Computed values

CdNaRbSe2 (P3m1, No. 156); r2SCAN + spin-orbit coupling; VB spin splitting 0.00 meV; conduction-band spin splitting Δc 0.00 meV
CrPuO3 (Pnma); DFT (r2SCAN); E_above_hull 0.0 meV atom⁻¹; cohesion energy 6.05 eV atom⁻¹; mass density 10.02 g/cc; formation energy per atom including spin-orbit coupling -2.974 eV atom⁻¹; vs lab value: density = 9.727 g/cm³ (perovskite, from unit-cell volume)
V2Ni2O7 (C2/m, No. 12); r2SCAN+U; average electron effective mass 3.40 m_0
CoRh5Zn4 (P4/mmm); DFT (r2SCAN) (remark: metallic, and in good metals electrons carry most of the heat); B/G ratio 2.37; speed of longitudinal sound waves 5.47 km/s; transverse elastic wave velocity vt 2.84 km/s; vm 3.18 km/s; ΘD 400 K; κ_min 1.1 W/mK
BaZn(BO3)F (P-6), Al on Zn's site, in the growth that favours it most; r2SCAN with HSE06 band edges; ΔHf (EF = E_VBM + Eg/2) -0.26 eV
Pd2RhCaB (P4/mmm, No. 123); DFT (r2SCAN); light transmittance τv of a 10 nm layer 17 %; spectral extent of optical hyperbolicity 0.00 eV; mean imaginary dielectric constant ε₂ due to interband transitions at wavelengths of 800 to 2500 nm 26
Mg3Y3PdCuGa (P-6), Cd substituting for Cu, 25% Cd; r2SCAN+SOC; N(E) within ~0.4 eV of EF 0.654 states/eV per atom
GaNaGeS4 (P21/c, No. 14); r2SCAN+rVV10; total magnetic moment per atom 0.00 Bohr magnetons per atom
MoNi2Rh (Pnma); DFT (r2SCAN); modulus of elasticity in shear 96.5 GPa; modulus of elasticity in tension 258 GPa; Poisson ratio 0.34; mass density 10.6 g/cc; hydrostatic bulk modulus 266 GPa; universal anisotropy index A^U 0.34
C7H10NO5P (P-1); r2SCAN+rVV10; 2p orbital population per O atom (occupied states) 4.9; mean energy of the filled oxygen 2p states measured from the valence band edge -2.94 eV; 2p orbital population per N atom (occupied states) 3.9; mean energy of the filled nitrogen 2p states measured from the valence band edge -6.96 eV
Co8TiY3 (R3m, No. 160); PET-OMat-S (machine-learned potential) (remark: without LO-TO splitting); highest Γ-point phonon frequency 274 cm⁻¹
Ir4Y3P4 (Immm, No. 71); DFT (r2SCAN); N(EF) 0.27 per eV per atom
ordered K0.5Li0.5GdMo2O8 (C2/c, No. 15); hybrid DFT (HSE06); calculated Eg 4.72 eV
TlPbAs3S6 (Fdd2); r2SCAN shifted to the HSE06 gap; calculated energy difference ΔE (absorption onset minus band gap) 0.06 eV; direct optical absorption onset E_onset at 10 μm⁻¹ 2.92 eV; direct optical absorption coefficient α at λ = 589 nm 0.00 per μm; photovoltaic efficiency limit of a 0.5 μm film from direct optical transitions 12.1 %
ordered CaHf0.5Zr0.5N2 (P2/m, No. 10), holes; HSE06 + spin-orbit coupling; S at carrier concentration 1e+18 cm⁻³ and T = 600 K 551 μV/K; S at carrier concentration 1e+19 cm⁻³ and T = 600 K 356 μV/K; S at carrier concentration 1e+20 cm⁻³ and T = 600 K 181 μV/K; S at carrier concentration 1e+21 cm⁻³ and T = 600 K 71 μV/K
ordered Sc2Se2.5S0.5 (C2/m, No. 12); DFT (r2SCAN); free-carrier plasma frequency 0.42 eV; rms band velocity at the Fermi level 2.06 ×10⁵ m/s; ρ0λ product 612 ×10⁻¹⁶ Ω m²; smallest intraband plasma frequency 0.31 eV; ωp,max 0.46 eV; ρλ product along the best axis 496 ×10⁻¹⁶ Ω m²
AlWNb6 (Cmmm, No. 65); PET-MAD-S 1.6 (machine-learned potential); G_Hill 53.74 GPa; Young's modulus E in the Hill approximation 143.3 GPa; polycrystalline Poisson's ratio ν (Hill average) 0.333; longitudinal wave velocity of the polycrystalline aggregate 4.865 km/s; polycrystalline shear wave velocity 2.436 km/s; Debye temperature (elastic) 312.7 K
FeBe4Al (F-43m); DFT (r2SCAN); L* value 76; colour parameter a* 0.00; colour coordinate b* 0.00; chroma C* 1
Mg3GeTe4 (R-3m, No. 166); r2SCAN+rVV10; bulk modulus B 53 GPa
NaGdGe38Se8S32 (P-1); DFT (r2SCAN); ΔHf -0.24 eV atom⁻¹
NiMgSi2 (Cmcm, No. 63); DFT (r2SCAN); unscreened Drude plasma frequency ħω_p 4.75 eV; unscreened plasma energy (minimum over polarisation directions) 4.33 eV; lowest-energy plasmon 18.32 eV; total solar absorptance of an opaque surface 41 %; light transmittance τv of a 10 nm layer 15 %; spectral extent of optical hyperbolicity 0.00 eV
La8GeP3Te4 (R-3m, No. 166); r2SCAN+rVV10; modulus of elasticity in shear 37.5 GPa; modulus of elasticity in tension 94.6 GPa; Poisson ratio 0.26; mass density 5.99 g/cc; hydrostatic bulk modulus 66.4 GPa; universal anisotropy index A^U 1.5
AgTi4 (I4/mmm, No. 139); hybrid DFT (HSE06); mean atomic volume 17.2 A^3/atom
L12 Ir3Ta (Pm-3m, No. 221); PBEsol + spin-orbit coupling; maximum phonon energy 27 meV
σ-IrNb2, (1 0 0)-oriented surface; r2SCAN+rVV10; electron work function 4.58 eV
Na5Er4Si4O16F (I-4); DFT (r2SCAN); average QTAIM charge of Na 0.89 e; average QTAIM charge of Er 2.26 e; average QTAIM charge of Si 3.30 e; average QTAIM charge of O -1.61 e; average QTAIM charge of F -0.85 e
Zn2(BO3)Br (R-3c); hybrid DFT (HSE06); calculated Eg 4.77 eV
ScBaSe2 (R-3m, No. 166); DFT-PBEsol (remark: without LO-TO splitting); highest Γ-point phonon frequency 226 cm⁻¹
Hf7TiO16 (P1); r2SCANh; total (electronic + ionic) dielectric constant 24.9
tetragonal SnO, antimony hopping between interstitial positions, -1 charge state; DFT (r2SCAN); energy barrier for migration within the (0 0 1) plane 0.68 eV; upper limit on E_mig for 3D diffusion 1.33 eV
Ga8Zn3Sr3 (Immm, No. 71); DFT (r2SCAN); spectral extent of optical hyperbolicity 0.00 eV; mean imaginary dielectric constant ε₂ due to interband transitions at wavelengths of 800 to 2500 nm 43
V4CsO10 (C2/m, No. 12); DFT (r2SCAN); ΔHf -2.55 eV atom⁻¹